According to r2SCAN+rVV10 with HSE06 band edges, interstitial chlorine (Cl(i)) in β-thorium(IV) chloride (under the most favorable growth conditions for the defect) has a formation energy at the VBM for charge state +1 of 0.80 eV, a formation energy at the VBM for charge state 0 of 2.01 eV and a formation energy at the VBM for charge state -1 of 2.99 eV.

According to r2SCAN+rVV10 with HSE06 band edges, selenium at the sulfur position (Se(S)) in Pd3P2S8 (palladium thiophosphate) (P-3m1, trigonal) (Wyckoff 6i, x = 0.18, y = 0.82, z = 0.19, growth conditions giving the defect its lowest formation energy) has a formation energy at the VBM for charge state 0 of 0.04 eV.

At the r2SCAN with HSE06 band edges level, magnesium at the yttrium position (Mg(Y)) in Y4GeO8 (Pnma, orthorhombic) (8d site (0.1, 0.01, 0.53), growth conditions most favorable to the defect) shows a formation energy at the VBM for charge state +2 of -0.35 eV, a formation energy at the VBM for charge state +1 of 0.49 eV, a formation energy at the VBM for charge state 0 of 2.00 eV and a formation energy at the VBM for charge state -1 of 3.06 eV.

According to r2SCAN with HSE06 band edges, V vacancy in SrSnV2O8 (C2/c) (in the growth that favours it most) has a formation energy at the VBM for charge state -4 of 20.61 eV and a formation energy at the VBM for charge state -5 of 24.38 eV.

At the r2SCAN+rVV10 with HSE06 band edges level, interstitial tellurium (Te(i)) in Sr3TeS2 (Immm, orthorhombic) (under the most favorable growth conditions for the defect) shows a formation energy at the VBM for charge state +2 of 1.94 eV and a formation energy at the VBM for charge state +1 of 1.87 eV.

According to r2SCAN with HSE06 band edges, Ca vacancy in diopside (CaMgSi2O6) (C2/c) (in the growth that favours it most) has a formation energy at the VBM for charge state -1 of 4.86 eV and a formation energy at the VBM for charge state -2 of 7.38 eV.

According to r2SCAN with HSE06 band edges, fluorine at the oxygen position (F(O)) in In2SnO5 (Cmcm, orthorhombic) (8f site at (0, 0.05, 0.12), most favorable growth conditions for the defect) has a formation energy at the VBM for charge state +1 of -2.81 eV and a formation energy at the VBM for charge state 0 of 0.08 eV.

At the r2SCAN with HSE06 band edges level, Pr on Y's site in Y3Cu3Sb4 (I-43d) (in the growth that favours it most) shows a formation energy at the VBM for charge state 0 of 0.22 eV.

According to r2SCAN with HSE06 band edges, Zr on Si's site in Zr3SiO8 (I-42m) (in the growth that favours it most) (remark: further charges may be stable) has a formation energy at the VBM for charge state 0 of 0.43 eV.

According to r2SCAN+rVV10 with HSE06 band edges, an interstitial hydrogen atom (H(i)) in ordered W0.5Mo0.5Se2 (P-6m2, hexagonal) (under the most favorable growth conditions for the defect) (remark: further charges may be stable) has a formation energy at the VBM for charge state +1 of 0.90 eV and a formation energy at the VBM for charge state -1 of 3.55 eV.

At the r2SCAN with HSE06 band edges level, an yttrium-site vacancy (V(Y)) in cubic yttria (Ia-3, cubic) (8a site (0, 0, 0), most favorable growth conditions for the defect) shows a formation energy at the VBM for charge state +1 of 5.77 eV, a formation energy at the VBM for charge state 0 of 6.84 eV, a formation energy at the VBM for charge state -2 of 9.16 eV and a formation energy at the VBM for charge state -3 of 11.15 eV.

According to r2SCAN with HSE06 band edges, an oxygen-site vacancy (V(O)) in MgScGaO4 (Imma, orthorhombic) (lattice site 8h, frac. coords 0 0.01 0.25, in the growth limit where the defect forms most readily) (remark: further charges may be stable) has a formation energy at the VBM for charge state +2 of -3.83 eV, a formation energy at the VBM for charge state +1 of -0.94 eV and a formation energy at the VBM for charge state 0 of 2.01 eV.